First-principles data

theta-TaN (P-6m2); PBE; unit cell volume (2 atoms): 21.89 Å³
Lu3NiAl3Ge2 (P-62m); PBEsol; unit cell volume: 160.1 Å³; number of atoms in the cell: 9
Rb3Bi2SbF12 (Pna21); r2SCAN; unit cell volume (Z = 4): 1215 Å³
Cu3Pd3Au6In4 (Fmmm); PBEsol; unit cell volume (Z = 4): 1042 Å³
BiNbS2 (R3m); r2SCAN; unit cell volume (hexagonal axes): 1052 Å³; number of atoms in the cell: 48
Ag2SnSeSTe (Cc); SOGGA; unit cell volume: 647.8 Å³; number of formula units Z: 4
Sc2SiTe (R-3m); r2SCAN; unit cell volume (hexagonal axes): 278.0 Å³; number of atoms in the cell: 12; volume per atom: 23.17 Å³
RbB2F7 (P1); r2SCAN; unit cell volume (10 atoms): 149.5 Å³; volume per atom: 14.95 Å³
SnGeSi (P-3m1); AM05; unit cell volume: 154.1 Å³; number of formula units Z: 2
Al7InN8 (P3m1); PBE; unit cell volume (16 atoms): 179.7 Å³; volume per atom: 11.23 Å³
perovskite LaInO3; r2SCAN; unit cell volume: 282.1 Å³; number of formula units Z: 4
Ba2NiWO6 (Fm-3m); PBEsol; unit cell volume (Z = 4): 519.2 Å³